Calculated properties

Task: estimate the r²SCAN+U result for tetragonal Mg30MnO32V (P4/mmm).
Answer: electric field gradient V_zz at Mn 0.18 ×10²¹ V/m², Mn quadrupolar asymmetry parameter η_Q 0.00, Mn quadrupolar coupling constant C_Q (absolute value) 1.44 MHz, highest Mn NQR frequency 0.431 MHz, electric field gradient V_zz at V 0.25 ×10²¹ V/m² and V quadrupolar asymmetry parameter η_Q 0.00

Task: estimate the HSE06 hybrid DFT result for the Zr–Y complex (Zr_Hf–Y_Hf) in o-hafnium oxide (Pca21) (remark: shallow levels aren't counted).
Answer: q_max (most positive stable charge) 1 e and lowest stable charge state q_min -1 e

Q: What does a hydrogen-like model (on r²SCAN+rVV10's band mass) give for Te-site As (As_Te) in rhombohedral ordered Sn0.125Ge0.875Te (R3m) (remark: a hydrogen-like estimate)?
A: The acceptor CTL w.r.t. VBM is 0.00 eV and the deepest defect level measured from the nearest band edge is 0.00 eV.

Task: estimate the r2SCAN meta-GGA result for monoclinic Au2Cu3Ni2 (C2/m).
Answer: worst-axis ρ_0λ 13.1 ×10⁻¹⁶ Ω m²